Calculated properties

orthorhombic ordered Mg₀.₅Cd₀.₅Te (Pmn2₁, orthorhombic) was studied in r²SCAN+rVV10, where its unit cell volume (8 atoms) equals 272.0 Å³.
Within SCAN, TiVAs (P4/nmm) is found to have a unit cell volume of 94.16 Å³, a number of formula units Z of 2 and a volume per atom of 15.69 Å³.
Within r²SCAN, SrMo2O6 (Pmma) is found to have a volume of the conventional unit cell of 274.9 Å³ and a number of formula units Z of 2.
Within r²SCAN+rVV10, C14H14OSe (P-1) is found to have a cell volume (60 atoms) of 576.0 Å³.
Mn2FeB2O6 (Pnnm) was studied in PBE+U, where its volume of the conventional unit cell (Z = 2) equals 235.2 Å³.
InBi (P63/mmc) was studied in GGA-PBEsol, where its volume of the unit cell equals 119.8 Å³ and its number of atoms in the cell equals 4.
rhombohedral Ni₃S₂ was studied in PET-OMAD-S (machine-learned potential), where its volume of the unit cell (hexagonal axes) equals 192.4 Å³ and its number of atoms in the cell equals 15.
Within PET-MAD-S 1.6 (machine-learned potential), Rb2Te5 (C2/m) is found to have a cell volume (14 atoms) of 559.6 Å³.
Ba2HoNbO6 (Fm-3m) was studied in GGA-PBEsol, where its volume of the unit cell equals 591.8 Å³ and its number of atoms in the cell equals 40.
Within PET-OMAD-S (machine-learned potential), rhombohedral Na₂HfMoO₆ (R3, rhombohedral) is found to have a unit cell volume (hexagonal axes) of 358.5 Å³ and a number of atoms in the cell of 30.
Within PET-OMat-S (machine-learned potential), monoclinic HfZrTi₃MoN₆ (Cm, monoclinic) is found to have a unit-cell volume of 253.0 Å³ and a number of atoms in the cell of 24.
cubic Sr₂MgWO₆ (Fm3̄m, cubic) was studied in revTPSS, where its cell volume equals 500.1 Å³ and its number of atoms in the cell equals 40.
Within r²SCAN, tetragonal ordered Mg₀.₅Cd₀.₅SnP₂ (I4̄, tetragonal) is found to have a cell volume (16 atoms) of 403.4 Å³.
cubic Rb₂CdZnF₆ (Fm3̄m, cubic) was studied in r²SCAN, where its unit cell volume equals 619.5 Å³ and its number of formula units Z equals 4.
Within SevenNet-l3i5 (machine-learned potential), cubic K₂AgSbBr₆ (Fm3̄m, cubic) is found to have a unit-cell volume of 1423 Å³ and a number of formula units Z of 4.
tetragonal Na₂CsNbO₄ (I4̄2m, tetragonal) was studied in vdW-DF3-opt2, where its volume of the unit cell equals 286.4 Å³ and its number of atoms in the cell equals 16.
Within GGA-PBEsol, monoclinic In₄HgTe₃ (P2/c, monoclinic) is found to have a volume of the unit cell of 460.9 Å³ and a number of atoms in the cell of 16.
V2Co (I4/mcm) was studied in MS-B86bl, where its volume of the unit cell equals 149.5 Å³ and its number of formula units Z equals 4.
Within PET-OMAD-S (machine-learned potential), tetragonal K₃ZnH₅ (I4/mcm, tetragonal) is found to have a cell volume of 602.6 Å³ and a number of atoms in the cell of 36.
Within GGA-PBEsol, monoclinic Hf₃SnO₈ (C2/m, monoclinic) is found to have a volume of the conventional unit cell (24 atoms) of 298.3 Å³ and a volume per atom of 12.43 Å³.
hexagonal Nb₂WCN₂ (P6̄m2, hexagonal) was studied in MACE-MPA-0 (machine-learned potential), where its cell volume equals 64.42 Å³ and its number of atoms in the cell equals 6.
Within r²SCAN, orthorhombic Mo₂Ni₆P₃ (Pmmn, orthorhombic) is found to have a unit cell volume (Z = 2) of 253.0 Å³ and a volume per atom of 11.50 Å³.
monoclinic NiAu₅In₄ (C2/m, monoclinic) was studied in r²SCAN, where its unit cell volume equals 407.7 Å³ and its number of formula units Z equals 2.
Within r²SCAN, tetragonal Y₂IrO₅ (P4̄m2, tetragonal) is found to have a unit cell volume (Z = 8) of 825.6 Å³.